First-principles data

According to MACE-MPA-0 (machine-learned potential), Ta₂CN (P-6m2, no. 187) has a cell volume V of 45.08 Å³, a number of atoms in the cell of 4 and a volume per atom of 11.27 Å³. At the MACE-MPA-0 (machine-learned potential) level, Ge₂SiC (R3m, no. 160) shows a cell volume V (hexagonal axes) of 195.0 Å³, a number of atoms in the cell of 12 and a volume per atom of 16.25 Å³. According to BEEF-vdW, MgSiN₂ (Cm, no. 8) has a cell volume V of 173.7 Å³ and a number of formula units Z of 4. According to vdW-DF3-opt1, WVS4 (Cmm2) has a cell volume V (Z = 2) of 207.8 Å³ and a volume per atom of 17.32 Å³.